Calculated properties

| compound | symmetry | system | method | remark | result | experiment |
|---|---|---|---|---|---|---|
| Ag1 Hg1 Rb1 S2 | I-4m2, no. 119 | - | r2SCAN meta-GGA | doubtful | hole mass (harmonic mean over directions) 1.885 m_e | - |
| O9 Pb3 Ti2 Zr1 | P4mm, no. 99 | - | mBEEF | - | hole mass (harmonic mean over directions) 0.686 m_e | - |
| Al1 In1 O3 | R3c, no. 161 | ε_biax = -0.5% in the (0001) plane | SCAN | - | hole mass (harmonic mean over directions) 2.451 m_e; energy relative to the unstrained cell 1.131 meV/atom; mean in-plane stress, positive in tension -2.657 GPa | - |
| Al1 Ba1 Cu1 S3 | Cmcm, no. 63 | - | DFT (PBEsol) | doubtful | hole mass (harmonic mean over directions) 0.820 m_e | - |
| chalcopyrite ZnSiP2 | I-42d | -1.6% biaxial strain in the (110) plane | r2SCAN meta-GGA | - | hole mass (harmonic mean over directions) 0.289 m_e; energy relative to the unstrained cell 6.314 meV/atom; mean in-plane stress, positive in tension -3.394 GPa | unstrained ZnSiP2 (I-42d): hole mass = 0.4 m_e |
| C5 Si4 Ti1 | I-4, no. 82 | - | revTPSS | doubtful | hole mass (harmonic mean over directions) 1.240 m_e | - |
| Al1 Cs2 H5 | P4/mmm, no. 123 | - | r²SCAN+SOC | - | hole mass (harmonic mean over directions) 1.048 m_e | - |
| Al3P2As | C2/m | - | DFT (PBEsol) | - | hole mass (harmonic mean over directions) 0.286 m_e; shear modulus (Hill average) 39.34 GPa; Young's modulus (Hill average) 100.2 GPa; Poisson's ratio (Hill average) 0.273; Vickers hardness (empirical estimate) 5.941 GPa | - |